Computed values

At the Boltzmann equation in r2SCAN level, Y4CuI5 (#12) (remark: without scattering by electrons; metallic, and in good metals electrons carry most of the heat; the lattice part leaves out scattering by electrons, so may be too high) shows a lattice thermal conductivity anisotropy ratio κ_max/κ_min at 300 K (BTE, r2SCAN) of 3.45, a 300 K lattice thermal conductivity (LTC) in the lowest-κ direction from r2SCAN Boltzmann transport calculations of 0.57 W m-1 K-1 and a mean phonon thermal conductivity at 300 K calculated with the r2SCAN functional of 1.11 W m-1 K-1.